orthorhombic Ca2Ge, (101) face, top layer CaGe, then Ca by r2SCAN -> E_CBM − E_SS (lowest unoccupied surface state) 0.18 eV, isotropic surface stress f (tensile positive) 0.0 N/m
B2AsP (space group I-42d), (101) face, top layer half a plane of B, then As by r2SCAN -> E_CBM − E_SS (lowest unoccupied surface state) 0.83 eV, isotropic surface stress f (tensile positive) 5.0 N/m
Al2GeTe (space group I-42d), (001) face, top layer half a plane of Al, then GeTe by r2SCAN+rVV10 -> E_CBM − E_SS (lowest unoccupied surface state) 0.45 eV, isotropic surface stress f (tensile positive) 0.3 N/m
Na2ZrGe2O7 (space group P-1), (011) face, top layer O, then Zr by r2SCAN -> E_CBM − E_SS (lowest unoccupied surface state) 1.04 eV, isotropic surface stress f (tensile positive) -0.5 N/m